Simulation summary

With DFT-r2SCAN, we obtain for N-Nb<sub>2</sub>O<sub>5</sub> a ρ of 4.46 g/cm^3, a formation energy with respect to competing phases of -71 meV per atom and an atomization energy per atom of 6.75 eV atom⁻¹. Experimentally, Nb2O5 (phase not stated) has a density of 4.47 g/cm³ and a cohesive energy of 6.79 eV per atom.

Calculations on Na<sub>2</sub>CuNiCl<sub>6</sub> (P2<sub>1</sub>/c, no. 14) with r2SCAN+rVV10 yield a ρ of 3.22 g/cm^3, a formation energy with respect to competing phases of 43 meV per atom and an atomization energy per atom of 3.31 eV atom⁻¹.

Calculations on Na<sub>2</sub>Nb<sub>4</sub>O<sub>7</sub>(SeO<sub>3</sub>)<sub>4</sub> (P-1, no. 2) with r2SCAN+rVV10 yield a ρ of 4.20 g/cm^3, a formation energy with respect to competing phases of -8 meV per atom and an atomization energy per atom of 5.28 eV atom⁻¹.

Calculations on BaNi<sub>2</sub>F<sub>6</sub> (P-31m, no. 162) with r2SCAN+U yield a ρ of 4.48 g/cm^3 and a formation energy with respect to competing phases of 28 meV per atom.

With DFT-PBE, we obtain for KMgFeH7 (Cmme) a ρ of 2.11 g/cm^3, a formation energy with respect to competing phases of -14 meV per atom and an atomization energy per atom of 2.50 eV atom⁻¹.

With DFT-r2SCAN, we obtain for Pa2InGe2 (P4/mbm) a ρ of 10.63 g/cm^3, a formation energy with respect to competing phases of 108 meV per atom, an atomization energy per atom of 4.93 eV atom⁻¹ and a Fermi-level density of states of 1.02 per eV per atom.

With DFT-r2SCAN, we obtain for GdIrPt (Imma, no. 74) a ρ of 16.38 g/cm^3, an atomization energy per atom of 6.57 eV atom⁻¹ and a Fermi-level density of states of 0.68 per eV per atom.

Calculations on CdMoTeO<sub>6</sub> (P-42<sub>1</sub>m, no. 113) with DFT-r2SCAN yield a ρ of 5.63 g/cm^3, a formation energy with respect to competing phases of -1 meV per atom and an atomization energy per atom of 4.52 eV atom⁻¹. In the lab, CdMoTeO6 (P-421m) shows a density of 5.682 g/cm³ (tetragonal, calculated from X-ray cell).